Calculated properties

formula & space group & method & remark & result \\
\hline
Cd1 O2 Zn1 & P$\bar{4}$m2, No. 115 & PBE+D3(BJ) & - & conventional cell volume 56.81 Å³; number of formula units Z 1 \\
Cu1 Ir1 Ti6 & I4/mmm, No. 139 & DFT-r2SCAN & - & unit cell volume (16 atoms) 252.8 Å³ \\
CB4Cl6O & R3m & HSE06+D3 & - & unit-cell volume (hexagonal axes, Z = 3) 829.6 Å³; volume per atom 23.05 Å³ \\
Al1 Hf1 Nb1 O6 & P$\bar{3}$1c, No. 163 & SevenNet-0 (machine-learned potential) & - & volume of the unit cell 199.4 Å³; number of atoms in the cell 18; volume per atom 11.08 Å³ \\
2H-TaS2 & P63/mmc & DFT (LDA) & - & unit cell volume 109.0 Å³; number of formula units Z 2 \\
Er2 Pt1 Rh1 & P4/mmm, No. 123 & DFT-r2SCAN & - & cell volume 78.88 Å³; number of formula units Z 1 \\
H2 Li2 O1 S1 & Pmn2$_{1}$, No. 31 & AM05 & doubtful: it relaxed to a cell whose proportions differ from the given one's by over 8% & conventional cell volume 132.2 Å³; number of atoms in the cell 12 \\
LaTa7O19 & P-6c2 & DFT-r2SCAN & - & unit cell volume (54 atoms) 676.1 Å³; volume per atom 12.52 Å³ \\
C1 N1 Ta2 & P3m1, No. 156 & r2SCAN+D3(BJ) & - & cell volume (4 atoms) 53.42 Å³ \\
N2 Ta1 Ti1 & P$\bar{3}$m1, No. 164 & DFT-r2SCAN & - & conventional cell volume (Z = 1) 41.16 Å³ \\
Hf1 Sc6 Zr1 & Pmm2, No. 25 & DFT-PBEsol & - & unit cell volume 183.6 Å³; number of formula units Z 1 \\
FeNi3Zn2 & P4/mmm & DFT-r2SCAN & - & cell volume V 69.00 Å³; number of atoms in the cell 6; volume per atom 11.50 Å³ \\
RbCrF6 & R-3 & r2SCAN+rVV10 & - & conventional cell volume (hexagonal axes, 24 atoms) 341.0 Å³; volume per atom 14.21 Å³ \\
Ag1 Cu2 & P6$_{3}$/mmc, No. 194 & HSEsol & - & unit cell volume (6 atoms) 81.05 Å³ \\
Al3 Ir1 & P6$_{3}$/mmc, No. 194 & DFT-r2SCAN & - & conventional cell volume (Z = 2) 122.3 Å³ \\
α-Zr & P6$_{3}$/mmc, No. 194 & DFT-PBE & - & volume of the conventional unit cell 46.80 Å³; number of atoms in the cell 2 \\